r2SCAN+rVV10 run on BaAsS₃ in Pna2₁ finished: occupied S 3p band centre relative to E_F = -2.27 eV
r2SCAN+rVV10 run on Ag₂InSe₂S in Cc finished: occupied Se 4p band centre relative to E_F = -2.63 eV, S 3p electron count per atom (filled states) = 4.8, occupied S 3p band centre relative to E_F = -2.93 eV
r2SCAN run on Rh2SnS3 in P-3m1 finished: occupied S 3p band centre relative to E_F = -3.85 eV
r2SCAN+rVV10 run on SrInBi4 in Cmcm finished: occupied Bi 6p band centre relative to E_F = -2.70 eV
r2SCAN run on ThGeSe in I4/mmm finished: occupied Ge 4p band centre relative to E_F = -2.26 eV, Se 4p electron count per atom (filled states) = 4.4, occupied Se 4p band centre relative to E_F = -3.71 eV
r2SCAN+rVV10 run on BaGaBi₂ in C2/c finished: occupied Bi 6s band centre relative to E_F = -10.90 eV, Bi 6p electron count per atom (filled states) = 3.6, occupied Bi 6p band centre relative to E_F = -2.58 eV
r2SCAN run on Y₂AuAs in Cmcm finished: occupied As 4p band centre relative to E_F = -2.68 eV
r2SCAN run on Li₂MnInS₄ in P2/m finished: occupied S 3p band centre relative to E_F = -2.91 eV
r2SCAN run on TiNbCAs in P-6m2 finished: occupied As 4s band centre relative to E_F = -11.45 eV, As 4p electron count per atom (filled states) = 3.6, occupied As 4p band centre relative to E_F = -3.55 eV
r2SCAN+rVV10 run on Zn2GaCr3Te8 in R-3m finished: occupied Cr 3d band centre relative to E_F = -2.37 eV, Te 5s electron count per atom (filled states) = 1.8, occupied Te 5s band centre relative to E_F = -11.38 eV, Te 5p electron count per atom (filled states) = 4.6, occupied Te 5p band centre relative to E_F = -2.84 eV
r2SCAN+rVV10 run on Sr₂MnAlTe₅ in Cmc2₁ finished: occupied Te 5p band centre relative to E_F = -2.13 eV
r2SCAN+U+rVV10 run on PuVCl6 in C2/m finished: occupied Cl 3p band centre relative to E_F = -3.42 eV